Computed values

Sr2Rh2Fe (space group Immm)
functional: PBEsol+DMFT
remark: not the ground state
maximum long-time d-shell magnetic moment in the paramagnetic phase: 2.656 μ_B
maximum instantaneous local moment of a d shell: 2.820 μ_B

ordered PtSe$_{0.5}$S$_{1.5}$ (space group C2/m), p-type transport
functional: r²SCAN + SOC
remark: The undoped crystal's own electrons and holes change the coefficient by 10 μV/K or more up to 10¹⁹ per cm³ at 900 K, and the second set's often at heavier doping and lower temperature too. Those values, of which some even have their sign reversed, hang on the gap, and on giving electrons and holes the same relaxation time. r2SCAN usually makes a gap too narrow. HSE06 gives these bands a gap of 1.45 eV
S (900 K, doping 1e+18 cm⁻³): -68 uV/K
S (900 K, doping 1e+19 cm⁻³): 534 uV/K
S (900 K, doping 1e+20 cm⁻³): 388 uV/K
S (900 K, doping 1e+21 cm⁻³): 192 uV/K

ZnBeS$_{2}$ (space group Pna2$_{1}$), p-type transport
functional: HSE06 + SOC
S (300 K, doping 1e+18 cm⁻³): 526 uV/K
S (300 K, doping 1e+19 cm⁻³): 334 uV/K
S (300 K, doping 1e+20 cm⁻³): 173 uV/K
S (300 K, doping 1e+21 cm⁻³): 56 uV/K

C$_{14}$H$_{10}$N$_{4}$O$_{4}$ (space group P-1), at 1 gigapascals
functional: HSE06+D3
calculated lowest direct band-gap energy E$_{dir}$: 4.212 eV

ZrTi2In5 (space group I4/mmm)
functional: r2SCAN meta-GGA
volume dependence of the magnetic moment, ∂ln m/∂ln V: 9.72
bulk modulus B: 91.8 GPa

MgIn$_{2}$Ga$_{6}$ (space group P6/mmm)
functional: r2SCAN meta-GGA
absorptive part of the interband relative permittivity at 0.5 eV: 232
absorptive part of the interband relative permittivity at 0.75 eV: 115
absorptive part of the interband relative permittivity at 1 eV: 61
absorptive part of the interband relative permittivity at 1.25 eV: 30
absorptive part of the interband relative permittivity at 1.5 eV: 21
absorptive part of the interband relative permittivity at 2 eV: 13

Y$_{2}$PS (space group P4/mmm)
functional: r2SCAN meta-GGA
nearest-neighbour Y–P distance: 2.80 Å
nearest-neighbour Y–S distance: 2.80 Å

Lu3Ge4 (space group Cmcm)
functional: r2SCAN meta-GGA
number of electrons in occupied 5d states per Lu atom: 2.2
band center ε_5d − E$_{F}$ of occupied Lu states: -2.76 eV
number of electrons in occupied 4f states per Lu atom: 14
band center ε_4f − E$_{F}$ of occupied Lu states: -4.94 eV
number of electrons in occupied 4s states per Ge atom: 1.3
band center ε_4s − E$_{F}$ of occupied Ge states: -8.55 eV

CaAgSn (space group P-6m2)
functional: r2SCAN meta-GGA
ε′(633 nm): 20
ε″(633 nm): 23

Ta$_{0.7}$In$_{0.3}$O$_{2.2}$/GaN
functional: r2SCAN meta-GGA
remark: a learned potential made the glass
gate insulator density ρ$_{ins}$: 6.714 g/cm³
electronic contribution to the insulator's dielectric constant: 3.794

(0001)-oriented Nb$_{7}$S$_{8}$ surface (space group P3m1), S termination above 3 Nb and, on the other side, 3 S termination above 4 Nb
functional: r2SCAN meta-GGA
mean E$_{surf}$: 1.21 J/m²
isotropic part of the mean tensile surface stress: 0.3 N/m

ScVPt2Sn2 (space group Pmn21), (001) surface, ending in half a plane of Pt over Pt, from the bulk band edges
functional: r2SCAN meta-GGA
surface ionization potential: 4.40 eV

Zr$_{2}$Ir$_{3}$Al (space group P6$_{3}$/mmc)
functional: r2SCAN meta-GGA
R(450 nm): 51 %
R(550 nm): 54 %
R(633 nm): 57 %
R(650 nm): 59 %

Li2BaGeS3Se (space group Cm)
functional: PET-OMat-S (machine-learned potential)
E$_{f}$: -1.24 eV atom⁻¹

SrAuGe (space group Pmmm)
functional: r2SCAN meta-GGA
electric field gradient V$_{zz}$ at Ge: 3.55 ×10²¹ V/m²
magnitude of C$_{Q}$(Ge): 16.8 MHz
frequency of the uppermost Ge NQR line: 2.78 MHz

CaV$_{3}$Sb$_{4}$ (space group Fmmm), dilute Cu impurity
functional: r2SCAN meta-GGA
remark: it replaces V; with a chemical potential of -0.47 eV for the replaced atom
solution energy relative to the elemental solute: 0.24 eV

La$_{3}$Ni$_{2}$Ga$_{4}$ (space group C2/m)
functional: r2SCAN meta-GGA
Bader partial charge averaged over La sites: 1.33 e
Bader partial charge averaged over Ni sites: -0.67 e
Bader partial charge averaged over Ga sites: -0.66 e

Zr$_{2}$PdAl$_{3}$ (space group R-3m), +3% uniaxial strain parallel to [1-100]
functional: DFT (PBEsol)
remark: without LO-TO splitting
maximum zone-center phonon frequency (no LO-TO splitting): 436 cm^-1

BiCuMo$_{2}$O$_{8}$ (space group P1)
functional: r²SCAN + SOC
remark: The undoped crystal's own electrons and holes change the coefficient by 10 μV/K or more up to 10¹⁸ per cm³ at 600 K and up to 10²⁰ at 900 K, and the second set's often at heavier doping and lower temperature too. Those values, of which some even have their sign reversed, hang on the gap, and on giving electrons and holes the same relaxation time. r2SCAN usually makes a gap too narrow. HSE06 gives these bands a gap of 1.65 eV; The holes are so heavy that they may hop rather than move in bands, which the calculation assumes
electrical conductivity per relaxation time σ/τ of the undoped material in its most conductive direction at 600 K: 0.0046 ×10¹⁸ per Ω m s
electrical conductivity per relaxation time σ/τ of the undoped material in its most conductive direction at 900 K: 0.11 ×10¹⁸ per Ω m s
undoped conductivity-to-relaxation-time ratio in the second most conductive principal direction at 600 K: 0.0030 ×10¹⁸ per Ω m s
undoped conductivity-to-relaxation-time ratio in the second most conductive principal direction at 900 K: 0.072 ×10¹⁸ per Ω m s
lowest principal conductivity over scattering time at 600 K without doping: 0.0015 ×10¹⁸ per Ω m s
lowest principal conductivity over scattering time at 900 K without doping: 0.042 ×10¹⁸ per Ω m s

TlUCl4 (space group C2/c)
functional: r²SCAN+U
hole effective mass along the c axis: 0.17 m0
effective hole mass parallel to b: 17 m0
hole effective mass perpendicular to the bc plane: 38 m0

fluorite-type PuH$_{2}$
functional: r2SCAN meta-GGA
ε′(633 nm): 0.59
ε″(633 nm): 9.8

Ni$_{2}$CoTeO$_{6}$ (space group R3)
functional: r²SCAN+U
298 K rms displacement ⟨u_c²⟩^(1/2) of nickel atoms: 0.069 Å
rms vibrational amplitude of nickel in a direction perpendicular to c at 298 K: 0.063 Å
298 K rms displacement ⟨u_c²⟩^(1/2) of cobalt atoms: 0.079 Å
rms vibrational amplitude of cobalt in a direction perpendicular to c at 298 K: 0.066 Å
298 K rms displacement ⟨u_c²⟩^(1/2) of tellurium atoms: 0.054 Å
rms vibrational amplitude of tellurium in a direction perpendicular to c at 298 K: 0.051 Å

Zr$_{3}$Ir$_{2}$CuZnAl$_{2}$ (space group Amm2)
functional: r2SCAN meta-GGA
magnitude of C$_{Q}$(Zn): 7.66 MHz
frequency of the uppermost Zn NQR line: 2.04 MHz
electric field gradient V$_{zz}$ at Al: 1.47 ×10²¹ V/m²
aluminum electric field gradient (EFG) asymmetry parameter: 0.87
magnitude of C$_{Q}$(Al): 5.21 MHz
frequency of the uppermost Al NQR line: 1.41 MHz

TiNi$_{2}$Zn (space group P4/mmm)
functional: r2SCAN meta-GGA
absorptive part of the interband relative permittivity at 0.5 eV: 54
absorptive part of the interband relative permittivity at 0.75 eV: 32
absorptive part of the interband relative permittivity at 1 eV: 22
absorptive part of the interband relative permittivity at 1.25 eV: 18
absorptive part of the interband relative permittivity at 1.5 eV: 16
absorptive part of the interband relative permittivity at 2 eV: 17